Simulation summary

At the r2SCAN level, Ag2BaS4Ti (I222, No. 23) shows a S_vib(50 K) of 60.0 J/(mol K), a S_vib(100 K) of 132.8 J/(mol K), a S_vib(200 K) of 237.6 J/(mol K), a S_vib(298 K) of 308.0 J/(mol K), a S_vib(600 K) of 441.6 J/(mol K) and a S_vib(1000 K) of 542.4 J/(mol K). According to r2SCAN, ScIn2AlO6 (R3) has a S_vib(50 K) of 8 J/(mol K), a S_vib(100 K) of 35 J/(mol K), a S_vib(200 K) of 106 J/(mol K), a S_vib(298 K) of 172 J/(mol K), a S_vib(600 K) of 321 J/(mol K) and a S_vib(1000 K) of 442 J/(mol K). At the r2SCAN level, F7ThTl3 (Cmcm, No. 63) shows a S_vib(50 K) of 85 J/(mol K), a S_vib(100 K) of 183 J/(mol K), a S_vib(200 K) of 328 J/(mol K), a S_vib(298 K) of 426 J/(mol K), a S_vib(600 K) of 610 J/(mol K) and a S_vib(1000 K) of 749 J/(mol K). At the r²SCAN+rVV10 level, Pt2Se3S (P-3m1) shows a S_vib(50 K) of 19.8 J/(mol K), a S_vib(100 K) of 61.2 J/(mol K), a S_vib(200 K) of 136.2 J/(mol K), a S_vib(298 K) of 189.6 J/(mol K), a S_vib(600 K) of 289.8 J/(mol K) and a S_vib(1000 K) of 365.4 J/(mol K). At the r2SCAN level, Mg2O8SrV2 (I4_1cd, No. 110) shows a S_vib(50 K) of 14 J/(mol K), a S_vib(100 K) of 57 J/(mol K), a S_vib(200 K) of 156 J/(mol K), a S_vib(298 K) of 240 J/(mol K), a S_vib(600 K) of 429 J/(mol K) and a S_vib(1000 K) of 584 J/(mol K). According to r2SCAN, BGe3V5 (P6_3/mcm, No. 193) has a S_vib(50 K) of 7.2 J/(mol K), a S_vib(100 K) of 43.2 J/(mol K), a S_vib(200 K) of 134.1 J/(mol K), a S_vib(298 K) of 205.2 J/(mol K), a S_vib(600 K) of 350.1 J/(mol K) and a S_vib(1000 K) of 461.7 J/(mol K). According to r2SCAN, SrNbF6 (R-3m) has a S_vib(50 K) of 42.4 J/(mol K), a S_vib(100 K) of 101.6 J/(mol K), a S_vib(200 K) of 194.4 J/(mol K), a S_vib(298 K) of 260.8 J/(mol K), a S_vib(600 K) of 390.4 J/(mol K) and a S_vib(1000 K) of 490.4 J/(mol K). According to r²SCAN+rVV10, BiIn2Te4 (P4/nnc, No. 126) has a S_vib(50 K) of 74.9 J/(mol K), a S_vib(100 K) of 161.0 J/(mol K), a S_vib(200 K) of 270.2 J/(mol K), a S_vib(298 K) of 337.4 J/(mol K), a S_vib(600 K) of 457.8 J/(mol K) and a S_vib(1000 K) of 546.7 J/(mol K). At the r2SCAN level, Ag6F8Zn (R-3, No. 148) shows a S_vib(50 K) of 90 J/(mol K), a S_vib(100 K) of 219 J/(mol K), a S_vib(200 K) of 418 J/(mol K), a S_vib(298 K) of 554 J/(mol K), a S_vib(600 K) of 806 J/(mol K) and a S_vib(1000 K) of 994 J/(mol K). At the r2SCAN level, MoO12Sc6 (R-3, No. 148) shows a S_vib(50 K) of 13 J/(mol K), a S_vib(100 K) of 63 J/(mol K), a S_vib(200 K) of 200 J/(mol K), a S_vib(298 K) of 325 J/(mol K), a S_vib(600 K) of 608 J/(mol K) and a S_vib(1000 K) of 838 J/(mol K). According to r²SCAN+rVV10, HgZnSeS (R3m) has a S_vib(50 K) of 35.6 J/(mol K), a S_vib(100 K) of 71.6 J/(mol K), a S_vib(200 K) of 126.0 J/(mol K), a S_vib(298 K) of 162.4 J/(mol K), a S_vib(600 K) of 230.0 J/(mol K) and a S_vib(1000 K) of 280.4 J/(mol K). At the r2SCAN level, CdGeO3 perovskite (Pnma) shows a S_vib(50 K) of 5.5 J/(mol K), a S_vib(100 K) of 23.0 J/(mol K), a S_vib(200 K) of 63.5 J/(mol K), a S_vib(298 K) of 98.5 J/(mol K), a S_vib(600 K) of 174.0 J/(mol K) and a S_vib(1000 K) of 235.0 J/(mol K). According to r2SCAN, Sr3Ir4Sn4 (I-43m) has a S_vib(50 K) of 68 J/(mol K), a S_vib(100 K) of 185 J/(mol K), a S_vib(200 K) of 349 J/(mol K), a S_vib(298 K) of 453 J/(mol K), a S_vib(600 K) of 641 J/(mol K) and a S_vib(1000 K) of 781 J/(mol K). At the r²SCAN+rVV10 level, MnPS3 (C2/m, No. 12) shows a S_vib(50 K) of 11.5 J/(mol K), a S_vib(100 K) of 39.5 J/(mol K), a S_vib(200 K) of 92.0 J/(mol K), a S_vib(298 K) of 132.0 J/(mol K), a S_vib(600 K) of 212.0 J/(mol K) and a S_vib(1000 K) of 274.0 J/(mol K). At the r2SCAN level, GaIrRuZr (F-43m, No. 216) shows a S_vib(50 K) of 8.8 J/(mol K), a S_vib(100 K) of 38.4 J/(mol K), a S_vib(200 K) of 91.6 J/(mol K), a S_vib(298 K) of 128.0 J/(mol K), a S_vib(600 K) of 195.6 J/(mol K) and a S_vib(1000 K) of 246.0 J/(mol K). At the r²SCAN+rVV10 level, Cu2MgSnTe4 (I-4) shows a S_vib(50 K) of 59.2 J/(mol K), a S_vib(100 K) of 140.0 J/(mol K), a S_vib(200 K) of 256.0 J/(mol K), a S_vib(298 K) of 330.4 J/(mol K), a S_vib(600 K) of 467.2 J/(mol K) and a S_vib(1000 K) of 568.8 J/(mol K). According to r²SCAN+U, YVF7 (P21/c) has a S_vib(50 K) of 14.4 J/(mol K), a S_vib(100 K) of 54.9 J/(mol K), a S_vib(200 K) of 140.4 J/(mol K), a S_vib(298 K) of 208.8 J/(mol K), a S_vib(600 K) of 350.1 J/(mol K) and a S_vib(1000 K) of 460.8 J/(mol K). At the r²SCAN+rVV10 level, Ga2CrS4 (P-1) shows a S_vib(50 K) of 19.6 J/(mol K), a S_vib(100 K) of 60.9 J/(mol K), a S_vib(200 K) of 140.0 J/(mol K), a S_vib(298 K) of 198.8 J/(mol K), a S_vib(600 K) of 314.3 J/(mol K) and a S_vib(1000 K) of 401.8 J/(mol K). According to r2SCAN, β-Y2NCl3 (C2/m) has a S_vib(50 K) of 13.8 J/(mol K), a S_vib(100 K) of 51.0 J/(mol K), a S_vib(200 K) of 120.0 J/(mol K), a S_vib(298 K) of 170.4 J/(mol K), a S_vib(600 K) of 268.2 J/(mol K) and a S_vib(1000 K) of 343.2 J/(mol K). According to r²SCAN+rVV10, beta-BiCsS2 has a S_vib(50 K) of 41.2 J/(mol K), a S_vib(100 K) of 84.8 J/(mol K), a S_vib(200 K) of 142.4 J/(mol K), a S_vib(298 K) of 179.6 J/(mol K), a S_vib(600 K) of 247.6 J/(mol K) and a S_vib(1000 K) of 298.4 J/(mol K). According to r²SCAN+U, orthorhombic FeO3Y (Pnma, No. 62) has a S_vib(50 K) of 4.5 J/(mol K), a S_vib(100 K) of 20.0 J/(mol K), a S_vib(200 K) of 60.0 J/(mol K), a S_vib(298 K) of 95.5 J/(mol K), a S_vib(600 K) of 172.0 J/(mol K) and a S_vib(1000 K) of 233.5 J/(mol K). At the r²SCAN+U level, CoF6Ir (R-3, No. 148) shows a S_vib(50 K) of 16.0 J/(mol K), a S_vib(100 K) of 52.8 J/(mol K), a S_vib(200 K) of 127.2 J/(mol K), a S_vib(298 K) of 187.2 J/(mol K), a S_vib(600 K) of 312.0 J/(mol K) and a S_vib(1000 K) of 410.4 J/(mol K). According to r2SCAN, Ba6ZrO8 (Fm-3m) has a S_vib(50 K) of 61 J/(mol K), a S_vib(100 K) of 165 J/(mol K), a S_vib(200 K) of 342 J/(mol K), a S_vib(298 K) of 470 J/(mol K), a S_vib(600 K) of 716 J/(mol K) and a S_vib(1000 K) of 903 J/(mol K). According to r2SCAN, scheelite LaNbO4 has a S_vib(50 K) of 10.8 J/(mol K), a S_vib(100 K) of 37.2 J/(mol K), a S_vib(200 K) of 90.0 J/(mol K), a S_vib(298 K) of 133.2 J/(mol K), a S_vib(600 K) of 223.2 J/(mol K) and a S_vib(1000 K) of 296.4 J/(mol K). According to r2SCAN, Ca2O4Ru (P2_1/c, No. 14) has a S_vib(50 K) of 7.7 J/(mol K), a S_vib(100 K) of 32.9 J/(mol K), a S_vib(200 K) of 93.1 J/(mol K), a S_vib(298 K) of 144.9 J/(mol K), a S_vib(600 K) of 252.7 J/(mol K) and a S_vib(1000 K) of 338.8 J/(mol K). At the r²SCAN+U level, Bi2CoMnO6 (C2/c, No. 15) shows a S_vib(50 K) of 22 J/(mol K), a S_vib(100 K) of 66 J/(mol K), a S_vib(200 K) of 154 J/(mol K), a S_vib(298 K) of 228 J/(mol K), a S_vib(600 K) of 383 J/(mol K) and a S_vib(1000 K) of 506 J/(mol K). According to r²SCAN+rVV10, rock-salt BiTm has a S_vib(50 K) of 17.8 J/(mol K), a S_vib(100 K) of 43.4 J/(mol K), a S_vib(200 K) of 75.2 J/(mol K), a S_vib(298 K) of 94.6 J/(mol K), a S_vib(600 K) of 129.2 J/(mol K) and a S_vib(1000 K) of 154.6 J/(mol K). At the r²SCAN+U level, Cl4CsU (C2/c, No. 15) shows a S_vib(50 K) of 49.2 J/(mol K), a S_vib(100 K) of 111.6 J/(mol K), a S_vib(200 K) of 199.2 J/(mol K), a S_vib(298 K) of 256.2 J/(mol K), a S_vib(600 K) of 358.2 J/(mol K) and a S_vib(1000 K) of 434.4 J/(mol K). According to r2SCAN, AgC4O12Zn3 (C2, No. 5) has a S_vib(50 K) of 24 J/(mol K), a S_vib(100 K) of 98 J/(mol K), a S_vib(200 K) of 244 J/(mol K), a S_vib(298 K) of 358 J/(mol K), a S_vib(600 K) of 616 J/(mol K) and a S_vib(1000 K) of 842 J/(mol K). At the r2SCAN level, Fe2Ge3Mn3 (P6_3/mcm, No. 193) shows a S_vib(50 K) of 18.4 J/(mol K), a S_vib(100 K) of 72.8 J/(mol K), a S_vib(200 K) of 175.2 J/(mol K), a S_vib(298 K) of 246.4 J/(mol K), a S_vib(600 K) of 380.8 J/(mol K) and a S_vib(1000 K) of 481.6 J/(mol K). According to r2SCAN, orthorhombic SiSr2 (Pnma, No. 62) has a S_vib(50 K) of 18.9 J/(mol K), a S_vib(100 K) of 49.5 J/(mol K), a S_vib(200 K) of 93.6 J/(mol K), a S_vib(298 K) of 121.8 J/(mol K), a S_vib(600 K) of 173.1 J/(mol K) and a S_vib(1000 K) of 211.2 J/(mol K). At the r2SCAN level, AsInOSr (P6_3mc, No. 186) shows a S_vib(50 K) of 17.6 J/(mol K), a S_vib(100 K) of 49.2 J/(mol K), a S_vib(200 K) of 99.2 J/(mol K), a S_vib(298 K) of 134.4 J/(mol K), a S_vib(600 K) of 200.8 J/(mol K) and a S_vib(1000 K) of 250.8 J/(mol K).